DFT results

We ran r²SCAN on BiSr3O6 [R-3] and found that its Curie temperature is 83 K, its mean-field ordering temperature is 115 K, its Weiss constant θ is 115 K and its spin-wave bandwidth is 525 meV. We ran r²SCAN on SrLaAlGeO6 [F-43m] and found that its magnetic moment is 0.00 μ_B/atom. We ran r²SCAN on ULa2S5 [Pnma] and found that its ΔE_hull is 0.0 meV atom⁻¹, its energy of cohesion is 5.83 eV atom⁻¹, its D_calc is 5.94 g/cc and its formation energy E_f calculated with spin–orbit coupling (SOC) is -2.314 eV atom⁻¹. We ran r²SCAN on TcGd6O12 [R-3] and found that its gadolinium electric field gradient (V_zz) is -25.4 ×10²¹ V/m², its asymmetry parameter of the electric field gradient at Gd is 0.41, its absolute value of the nuclear quadrupole coupling constant of gadolinium is 781 MHz, its maximum gadolinium nuclear quadrupole resonance (NQR) frequency is 401 MHz, its technetium electric field gradient (V_zz) is -12.0 ×10²¹ V/m² and its asymmetry parameter of the electric field gradient at Tc is 0.00. We ran r²SCAN on ZnMg3Ca3 [P21/m] and found that its zinc electric field gradient (V_zz) is 3.09 ×10²¹ V/m², its asymmetry parameter of the electric field gradient at Zn is 0.06, its absolute value of the nuclear quadrupole coupling constant of zinc is 9.13 MHz and its maximum zinc nuclear quadrupole resonance (NQR) frequency is 2.74 MHz. We ran r²SCAN on La2MgIr2 [C2/c] and found that its worst-axis ρ_0λ is 49.7 ×10⁻¹⁶ Ω m². We ran r²SCAN on LuThPd2 [Amm2] and found that its mean atoms-in-molecules (AIM) basin volume for Lu is 16.0 Å^3, its mean atoms-in-molecules (AIM) basin volume for Th is 23.3 Å^3 and its mean atoms-in-molecules (AIM) basin volume for Pd is 25.8 Å^3. When MnRh4AuGa2 [P4/mmm] is calculated with r²SCAN, the occupation n_4s per Ga atom is 1.2, the mean energy of the filled gallium 4s states measured from the Fermi level is -7.04 eV, the occupation n_4p per Ga atom is 2.2 and the mean energy of the filled gallium 4p states measured from the Fermi level is -3.82 eV. When Zr5Sn3B [P63/mcm] is calculated with PBEsol with spin–orbit coupling, the (1/ρ)(dρ/dT) at room temperature is 0.37 % per K, the ρ(77 K) is 10 μΩ-cm, the ρ_wire (8 nm, 300 K, best of three axes) is 37 μΩ-cm, the current-weighted MFP at room temperature is 4.0 nm, the Drude scattering time τ at room temperature is 11 fs and the electronic thermal conductivity from the Wiedemann–Franz law at room temperature is 12 W/(m K). When RuY2B6 [Pbam] is calculated with r²SCAN, the worst-axis ρ_0λ is 117 ×10⁻¹⁶ Ω m². When LiEu2CN2Br3 [Fd-3m] is calculated with HSE, the theoretical direct band gap is 3.13 eV. When NH4K5Zn4Sn5S17 [I-4m2] is calculated with r²SCAN+rVV10, the electron effective mass is 0.37 m₀. When ordered RuGe0.5Si0.5 [Fm-3m] is calculated with MACE-MPA-0 (machine-learned potential), the polycrystalline P-wave velocity is 6.641 km/s, the S-wave velocity of the polycrystalline material is 3.202 km/s and the θ_D from elastic constants is 452.9 K. When NaBrCl2 [P63/mmc] is calculated with LDA, the hole eff. mass (directional harmonic avg.) is 1.936 m₀. When Pu3NaCs4O12 [I4/m] is calculated with r²SCAN+U, the cesium electric field gradient (V_zz) is 9.14 ×10²¹ V/m², the asymmetry parameter of the electric field gradient at Cs is 0.28, the absolute value of the nuclear quadrupole coupling constant of cesium is 0.758 MHz, the maximum cesium nuclear quadrupole resonance (NQR) frequency is 0.161 MHz, the sodium electric field gradient (V_zz) is -0.33 ×10²¹ V/m² and the asymmetry parameter of the electric field gradient at Na is 0.00. When InBr3 [C2/m] (at 600 K) is calculated with r²SCAN+rVV10, the median v_g of heat-carrying phonons along the κ_max direction is 1.2 km/s and the median phonon lifetime (heat-carrying modes, κ_max direction) is 5.1 ps. When SnSc7 [Fm-3m] is calculated with r²SCAN, the shortest Sc–Sc bond length is 3.24 Å and the minimum scandium–tin bond distance d_min is 3.24 Å. When PdNiMg4La2 [Amm2] is calculated with r²SCAN, the theoretical band gap E_g is 0.00 eV. When ordered ZrAl0.5In0.5 [Pmmm] is calculated with PET-OMAD-S (machine-learned potential), the softest optical mode frequency at q = 0 (negative if unstable) is 103.0 cm-1. We ran HSE06+D3 on GaSF [P3m1] (at 1 GPa) and found that its atomic volume is 18.9 Å³ per atom. When ordered Mg0.25Zn0.75Te [I-42m] (at 300 K) is calculated with r²SCAN+rVV10, the phonon thermal conductivity along the a axis is 13 W/(m K), the b-direction phonon thermal conductivity k_ph is 13 W/(m K) and the lattice thermal conductivity κ_l in the c direction is 13 W/(m K). We ran r²SCAN on Pt3O4 [Pm-3n] and found that its real part ε_1 of the complex permittivity for 633 nm light is 1.6 and its imaginary relative permittivity (2nk) at 633 nm is 3.2. When Ir3Ta [P63/mmc] is calculated with LDA, the DOS near E_F (about ±0.2 eV) is 0.354 states/eV per atom. We ran r²SCAN+rVV10 on ZnCsBr3 [C2/m] and found that its atomic volume is 34.4 Å³ per atom. We ran r²SCAN+rVV10 on TiPr3Sb5 [P63/mcm] and found that its titanium electric field gradient (V_zz) is -4.18 ×10²¹ V/m², its asymmetry parameter of the electric field gradient at Ti is 0.00, its absolute value of the nuclear quadrupole coupling constant of titanium is 24.9 MHz and its maximum titanium nuclear quadrupole resonance (NQR) frequency is 5.35 MHz. When In3MnK3Br8 [R-3m] is calculated with r²SCAN+U+rVV10, the valence band effective density of states N_v at room temperature is 2.7e+20 cm⁻³, the energy separation to the next valence band of the same spin is 0.00 eV and the absolute VBM↑–VBM↓ separation is 0.01 eV. We ran r²SCAN on Cu5P [Cmmm] and found that its bulk modulus is 155 GPa. We ran HSE on VCu2O5 [Pnnm] and found that its theoretical direct band gap is 1.63 eV. When a-Se-Ge (46 at.% Ge, balance Se) is calculated with r²SCAN with HSE06's shift (remark: a learned potential made the glass; this method failed a lab check: Tauc gap, between like materials), the theoretical Tauc-plot optical bandgap is 0.988 eV. When a Cl substitutional on O in BaTe4O9 [C2/c] (site 8f at 0.11 0.26 0.43, in the growth that favours it most) is calculated with r²SCAN with HSE06 band edges, the charge-state +1 formation energy (E_F at the VB maximum) is -0.65 eV, the charge-state 0 formation energy (E_F at the VB maximum) is 1.97 eV and the charge-state -1 formation energy (E_F at the VB maximum) is 4.20 eV. When the Mg vacancy in InMgYS4 [Imma] is calculated with HSE (remark: further charges may be stable), the transition level ε(2+/4+) measured from the VBM is 0.06 eV, the transition level ε(2+/4+) measured down from the CBM is 1.66 eV, the transition level ε(0/2+) measured from the VBM is 0.67 eV, the transition level ε(0/2+) measured down from the CBM is 1.05 eV, the transition level ε(2-/0) measured from the VBM is 1.39 eV and the transition level ε(2-/0) measured down from the CBM is 0.33 eV. When Sr2AgSc2Ge2VO12 [Ibca] is calculated with r²SCAN, the bulk modulus is 118 GPa.